Calculated properties

BiIn2SbTe4 (P2/m); r2SCAN+rVV10; mean force-constant self-term for Bi: 58 N/m; mean force-constant self-term for In: 34 N/m; mean force-constant self-term for Sb: 47 N/m; mean force-constant self-term for Te: 56 N/m
hexagonal Ti4GeN3 (P63/mmc, #194); DFT (r2SCAN); mean force-constant self-term for Ti: 218 N/m; mean force-constant self-term for Ge: 119 N/m; mean force-constant self-term for N: 241 N/m